CaSr2O3 (010) [Fddd] / DFT (r2SCAN) / surface energy σ: 0.64 J/m2
orthorhombic MoO3 (100) with a hexagonal ScB2 (11-20) overlayer / r2SCAN+rVV10 / shortest distance across the interface: 1.41 Å / potential step due to the interface dipole: -2.82 eV
Bi6GeSe10 [R-3m], mobile electrons / r2SCAN+SOC (remark: The undoped crystal's own electrons and holes change the coefficient by 10 μV/K or more up to 10¹⁸ per cm³ at 300 K, up to 10¹⁹ at 600 K and up to 10¹⁹ at 900 K, and the second set's often at heavier doping and lower temperature too. Those values hang on the gap, and on giving electrons and holes the same relaxation time. r2SCAN usually makes a gap too narrow. HSE06 gives these bands a gap of 0.18 eV) / Seebeck coefficient at 900 K and a carrier concentration of 1e+19 cm⁻³: -110 μV/K / Seebeck coefficient at 900 K and a carrier concentration of 1e+20 cm⁻³: -121 μV/K
Tb(SH)S [P21/m] / DFT (r2SCAN) / density ρ: 4.81 g/cc / E_hull (compound itself excluded from the hull): -1 meV per atom
RbGaCr2O8 [C2/m] / DFT (r2SCAN) / electron polaron coupling constant α: 6.26 / mean longitudinal optical phonon energy: 46 meV
MnLu2O2Se2 [P-4m2] / DFT (r2SCAN) / spacing between the uppermost valence band and the next one of like spin: 0.20 eV
defect chalcopyrite Al2CdTe4, point defect Li_Cd, defect formation energy minimized over growth conditions / r2SCAN+rVV10 with HSE06 band edges (remark: further charges may be stable) / formation energy (E_F = E_g/2): -0.08 eV
Hf2SnSSe5 [Cm] / MACE-MPA-0 (machine-learned potential) (remark: doubtful: it includes the strain energy of another functional's geometry) / E_f: -1.01 eV/atom
Ba2Pt5Au5 [Pmmm] / DFT (r2SCAN) / R at λ = 450 nm: 52 % / R at λ = 550 nm: 55 % / R at λ = 633 nm: 57 % / R at λ = 650 nm: 57 %
Ga2Y2ScN5 [R3m] / MACE-MPA-0 (machine-learned potential) / E_f: -0.99 eV/atom
Bi2Sr5O2 [P4/mmm] / r2SCAN+rVV10 / net magnetization: 0.00 μ_B/atom
Er4NiGa12 [Im-3m] / DFT (r2SCAN) / interband contribution to ε_2 at 0.5 eV: 132 / interband contribution to ε_2 at 0.75 eV: 72 / interband contribution to ε_2 at 1 eV: 60 / interband contribution to ε_2 at 1.25 eV: 52 / interband contribution to ε_2 at 1.5 eV: 38 / interband contribution to ε_2 at 2 eV: 33
CuRh14Fe [Amm2] / DFT (r2SCAN) / N(E_F): 1.26 per eV per atom
V2Mg2CuO8 [P21/c] / DFT (r2SCAN) / percent expansion of the a axis for 1% volume expansion: 0.19 / relative change in lattice constant b (%) for a volume expansion of 1%: 0.25 / percentage change in lattice constant c for a volume change of 1%: 0.48
HgKSbSe3 [P21/m] / r2SCAN+rVV10 / avg. Bader vol. (K): 21.5 Å3 / avg. Bader vol. (Hg): 24.3 Å3 / avg. Bader vol. (Sb): 23.1 Å3 / avg. Bader vol. (Se): 35.3 Å3
melt-quenched amorphous Co–Fe–Nb–P (48 at.% Co, 30 at.% Fe, 11 at.% Nb and 11 at.% P) / DFT (r2SCAN) (remark: a learned potential made the glass; this method failed its lab check) / vibrational contribution to the thermal conductivity at 300 K: 0.85 W m⁻¹ K⁻¹